Computed values

| Formula | Space group | Theory | Remark | Result |
|---|---|---|---|---|
| CsCd4As2I3 | P-4m2 | r2SCAN+rVV10 | - | unit cell volume (10 atoms) 355.5 Å³; volume per atom 35.55 Å³ |
| TiNi5Cu2 | I4/mmm, no. 139 | r2SCAN+rVV10 | - | volume of the unit cell 176.6 Å³; number of formula units Z 2 |
| LaScSe3 | Pnma, no. 62 | r2SCAN meta-GGA | - | volume of the unit cell (20 atoms) 519.0 Å³ |
| RbTiCl4 | Cmcm, no. 63 | r2SCAN+U+rVV10 | - | cell volume (Z = 4) 661.7 Å³ |
| Ba(OH)2 | Pnma, no. 62 | r2SCAN+rVV10 | - | cell volume V 272.2 Å³; number of atoms in the cell 20 |
| Cd3Cr9S16 | P-4m2, no. 115 | r2SCAN meta-GGA | - | unit-cell volume 535.1 Å³; number of atoms in the cell 28 |
| LiB | R-3m, no. 166 | r2SCAN meta-GGA | - | unit cell volume (hexagonal axes) 138.1 Å³; number of formula units Z 6 |
| zinc-blende AlN | - | optB88-vdW | - | cell volume 86.03 Å³; number of atoms in the cell 8; volume per atom 10.75 Å³ |
| RuBi2FeO6 | R3, no. 146 | PET-OMat-S (machine-learned potential) | - | unit cell volume (hexagonal axes) 397.0 Å³; number of atoms in the cell 30 |
| TiPd5Si4 | P4/mmm | r2SCAN+D3(BJ)-ATM | - | cell volume 141.7 Å³; number of atoms in the cell 10 |
| AgHg2InS4 | I-42m, no. 121 | BEEF-vdW | - | unit cell volume (Z = 2) 430.0 Å³; volume per atom 26.87 Å³ |
| BaMg2Sn2 | P4/nmm, no. 129 | r2SCAN meta-GGA | - | unit-cell volume 292.5 Å³; number of formula units Z 2 |
| YbCu2Mo3O12 | P21/m, no. 11 | r2SCAN+U | - | cell volume V (36 atoms) 486.7 Å³ |
| ScSe2Br | P21/m, no. 11 | vdW-DF-cx | - | unit-cell volume (8 atoms) 195.4 Å³ |
| GaAl2Si2As3 | Pmn21, no. 31 | r2SCAN meta-GGA | - | unit cell volume (16 atoms) 355.2 Å³ |
| CsY(SeO4)2 | P-3m1, no. 164 | r2SCAN meta-GGA | - | unit cell volume (Z = 1) 242.9 Å³ |
| B1 NaBr | - | MS2 | - | unit cell volume 209.5 Å³; number of formula units Z 4 |
| Mg2Zn3Ga | Cm, no. 8 | r2SCAN meta-GGA | - | unit-cell volume 205.6 Å³; number of atoms in the cell 12 |
| fluorite-type PtGa2 | - | WC | - | cell volume V 208.2 Å³; number of atoms in the cell 12 |
| NbGeAs | P4/nmm, no. 129 | DFT (PBEsol) | - | unit cell volume (Z = 2) 99.83 Å³ |
| Ti2NbVO8 | Immm, no. 71 | DFT (PBEsol) | - | unit cell volume (Z = 2) 253.6 Å³ |
| CdHgZn4Se6 | P3m1, no. 156 | HSE06 hybrid DFT | - | unit cell volume (12 atoms) 301.9 Å³ |
| Zr3Ir2RhAl3 | P-62m | OFR2 | - | volume of the conventional unit cell 153.2 Å³; number of formula units Z 1; volume per atom 17.02 Å³ |
| Sc6Co2Ni3Pt | I4mm, no. 107 | HISS | doubtful | conventional cell volume (Z = 2) 403.4 Å³ |